Cu1 Mn2 Ni1 Sb2 (R3m) was studied in r²SCAN+SOC, where its MAE density equals 0.19 MJ/m³, its magneto-crystalline anisotropy energy E_MCA equals 0.062 meV per magnetic atom, its anisotropy field Ba equals 0.48 T, its magnetic hardness parameter √(K/(μ₀M_s²)) equals 0.50, its theoretical maximum energy product equals 189 kJ/m³ and its spin magnetization μ₀M equals 0.98 T.
Within r²SCAN+SOC, As1 Cr1 Ga1 O6 (P4₂nm) is found to have a MAE density of 0.036 MJ/m³, a magneto-crystalline anisotropy energy E_MCA of 0.019 meV per magnetic atom and a spin magnetization μ₀M of 0.27 T.
Ir1 O4 Sr1 (Cmc2₁) was studied in r²SCAN+SOC, where its MAE density equals 21.5 MJ/m³.
Cu2 Fe1 S8 Zr3 (R-3m) was studied in r²SCAN+SOC, where its MAE density equals -0.48 MJ/m³ and its magneto-crystalline anisotropy energy E_MCA equals -0.83 meV per magnetic atom.
Within r²SCAN+SOC, Au1 Cr4 V5 (P4/mmm) is found to have a MAE density of -1.73 MJ/m³ and a magneto-crystalline anisotropy energy E_MCA of -0.16 meV per magnetic atom.